Simulation summary

## C10H14B2Cl4N2O4Pt (space group P-1, No. 2)
HSE06 hybrid DFT results
theoretical VBM–CBM gap: 3.56 eV

## SrB12H12 (space group P31c)
r2SCAN meta-GGA results
theoretical VBM–CBM gap: 6.38 eV

## LiSrTa2O6(OH) (space group Ama2, No. 40)
GW (G0W0@r²SCAN) results
theoretical VBM–CBM gap: 4.47 eV

## silver antimony selenide (space group Cm, No. 8)
r²SCAN+rVV10 results
theoretical VBM–CBM gap: 0.00 eV
experiment: AgSbSe2 (Fm-3m): band gap 0.58 eV (298 K)

## K2SrSnTe4 (space group I-42m, No. 121)
r²SCAN+rVV10 results
theoretical VBM–CBM gap: 1.18 eV

## V3Mo3Al2 (space group R32, No. 155)
r2SCAN meta-GGA results
theoretical VBM–CBM gap: 0.00 eV

## BaMg2PtIn (space group I4mm, No. 107)
r2SCAN meta-GGA results
theoretical VBM–CBM gap: 0.00 eV

## Ba4BiTe2Cl (space group I4/mmm, No. 139)
HSE06 hybrid DFT results
theoretical VBM–CBM gap: 0.99 eV